Computed values

formula & space group & method & CIELAB lightness L* & colour parameter a* & color parameter b* & C* \\
\hline
CrW$_4$Ti & No. 12 & r²SCAN & 80 & 0.00 & 1 & 1 \\
Zr4Ga3 & P6/mmm & r²SCAN & 80 & -3 & 5 & 6 \\
Ga$_2$ZnTa & No. 119 & r²SCAN & 72 & 4 & -3 & 5 \\
ZnHf$_3$N & No. 63 & r²SCAN & 75 & -2 & 5 & 5 \\
Ti2VIn & P4/mmm & r²SCAN & 77 & -3 & -1 & 3 \\
VCuAl2 & P4/mmm & r²SCAN & 74 & 2 & -1 & 2 \\
AgMgSr & No. 62 & r²SCAN & 89 & -1 & 1 & 1 \\
Zn$_3$PtBa & No. 74 & r²SCAN & 72 & 3 & 2 & 3 \\
Ga$_2$In$_5$Hf$_4$ & No. 10 & r²SCAN & 78 & 0.00 & 0.00 & 0.00 \\
Sn$_4$AuSb & No. 63 & r²SCAN & 92 & 0.00 & 3 & 3 \\
Al$_2$GaCu & No. 123 & r²SCAN & 93 & 1 & -1 & 1 \\
Au$_5$Ag$_3$ & No. 25 & r²SCAN & 91 & 1 & 36 & 36 \\
Sn$_2$Cu$_2$La & No. 11 & r²SCAN & 77 & 0.00 & 1 & 1 \\
Pd$_5$HfGe & No. 123 & r²SCAN & 82 & -2 & 0.00 & 2 \\
Sr2CuZn2 & C2/m & r²SCAN & 86 & -1 & 6 & 6 \\
Ag$_4$ZrSc$_5$ & No. 123 & r²SCAN & 73 & 2 & 3 & 4 \\
Ni$_2$Mg$_5$Y$_4$ & No. 10 & r²SCAN & 79 & 4 & 3 & 5 \\
NiZr$_2$SiP & No. 194 & r²SCAN & 73 & 2 & 3 & 4 \\
Mg3Ag2Zn2Ga4 & P-3m1 & r²SCAN & 87 & -2 & 0.00 & 2 \\
V$_3$PN & No. 63 & r²SCAN & 83 & 0.00 & 7 & 7 \\
Mg5TaPt6 & Cmmm & r²SCAN & 83 & -2 & 4 & 4 \\
HfGaSn & Cmcm & r²SCAN & 80 & -1 & 2 & 2 \\
MnTi$_3$ & No. 71 & r²SCAN & 80 & -1 & -3 & 3 \\
NiY$_2$Ge$_3$ & No. 25 & r²SCAN & 74 & 3 & 2 & 4 \\